Calculated properties

r2SCAN run on SnPbMg2Se4 (Pmm2) finished: unit cell volume = 198.0 Å³, number of atoms in the cell = 8
PBEsol run on Zn3CdS3Te (R3m) finished: unit cell volume (hexagonal axes, 24 atoms) = 542.1 Å³
r2SCAN run on Au2Pd2Zr (C2/m) finished: unit cell volume (Z = 4) = 338.8 Å³
SevenNet-l3i5 (machine-learned potential) run on GaFe6Ge (P-6m2) finished: unit cell volume = 97.20 Å³, number of atoms in the cell = 8
optB88-vdW run on Ag2BaSiS4 (I222) finished: unit cell volume = 377.3 Å³, number of formula units Z = 2
r2SCAN+SOC run on Al2ScPd3 (P4/mmm) finished: unit cell volume = 92.10 Å³, number of atoms in the cell = 6
r2SCAN run on MgYCsSe3 (Cmcm) finished: unit cell volume (Z = 4) = 765.0 Å³
PET-OMAD-S+D3(BJ) (machine-learned potential) run on WMoSe4 (Cm) finished: unit cell volume (12 atoms) = 224.3 Å³